DFT results

r2SCAN+rVV10 gives B-tantala a net moment of 0.00 μB/formula unit.

DFT (r2SCAN) predicts that PtTiSi (Pnma) has a net moment of 0.00 μB/formula unit.

hybrid DFT (HSE06) gives Si3P2 (C2/m) a net moment of 0.00 μB/formula unit.

DFT (r2SCAN) predicts that thorium monoselenide (ThSe) (Fm-3m) has a net moment of 0.00 μB/formula unit.

DFT (r2SCAN) gives CoTi10Sb5 (I422) a net moment of 0.00 μB/formula unit.

hybrid DFT (HSE06) predicts that Mg7H12F2 (P2/m) has a net moment of 0.00 μB/formula unit.

hybrid DFT (HSE06) gives orthorhombic perovskite lanthanum scandate a net moment of 0.00 μB/formula unit.

DFT (r2SCAN) predicts that USr3KO6 (R-3c) (remark: the magnetic order is undecided) has a net moment of 0.00 μB/formula unit.

DFT (PBEsol) gives Mn5WZr4 (P4/mmm) (remark: another spin order may be lower) a net moment of 1.53 μB/formula unit.

DFT (r2SCAN) predicts that Na4(CO3)F2 (P1) has a net moment of 0.00 μB/formula unit.

DFT (PBE) gives Ni2Co3Al5 (P-6m2) (remark: another spin order may be lower) a net moment of 5.54 μB/formula unit.

DFT (r2SCAN) predicts that Nb2Ti6C7 (P4332) has a net moment of 0.00 μB/formula unit.

LDA (VWN) gives CoFe2Mn (C2/m) (remark: another spin order may be lower) a net moment of 7.89 μB/formula unit.

BEEF-vdW predicts that Ga2CoCr2 (I4/mmm) has a net moment of 0.00 μB/formula unit.

r2SCAN+rVV10 predicts that rubidium tetrafluorobromate(III) (RbBrF4) (I4/mcm) has a net moment of 0.00 μB/formula unit.

DFT (r2SCAN) gives Li2BaSrP2 (P-3m1) a net moment of 0.00 μB/formula unit.

r2SCAN+D4 predicts that chalcostibite CuSbS2 (Pnma) has a net moment of 0.00 μB/formula unit.

DFT (PBEsol) gives Mo3NaO2N2 (P21/m) a net moment of 0.00 μB/formula unit.

r2SCAN+D4 predicts that C15H14ON2 (P-1) has a net moment of 0.00 μB/formula unit.

DFT (PBE) gives Ga2La (P6/mmm) a net moment of 0.00 μB/formula unit.

r2SCAN+U predicts that Bi2CaO4 (R-3m) has a net moment of 0.00 μB/formula unit.

DFT (r2SCAN) predicts that TiVO4 (Pmmm) (remark: another spin order may be lower) has a net moment of 1.00 μB/formula unit.

DFT (r2SCAN) gives cobalt(II) telluride (CoTe) (P63/mmc) a net moment of 0.00 μB/formula unit.

r2SCAN+rVV10 predicts that Cu2Bi2O5 (C2/c) has a net moment of 0.00 μB/formula unit.

DFT (r2SCAN) gives BeWP2 (R3m) a net moment of 0.00 μB/formula unit.

HISS gives Al2Fe3 (Fdd2) a net moment of 7.63 μB/formula unit.

r2SCAN+rVV10 gives AlBa3P3 (Cmce) a net moment of 0.00 μB/formula unit.

DFT (r2SCAN) predicts that Fe2Ga (Pnma) has a net moment of 5.09 μB/formula unit.

r2SCANh gives AgCdGaTe3 (Cm) a net moment of 0.00 μB/formula unit.

DFT (r2SCAN) predicts that Sr3BaTe2Se2 (R3m) has a net moment of 0.00 μB/formula unit.

DFT (r2SCAN) predicts that InRhLa4Ge4 (C2/m) has a net moment of 0.3 μB/formula unit.

DFT (r2SCAN) gives Al4O3(AsO4)2 (P-1) a net moment of 0.00 μB/formula unit.